DFT results

LiScS2 in #166 by PET-OMAD-S+D3(BJ) (machine-learned potential) => unit cell volume (hexagonal axes) 196.9 Å³, number of atoms in the cell 12
SnZrO3 in Pm-3m by PBE => volume of the unit cell 72.72 Å³, number of atoms in the cell 5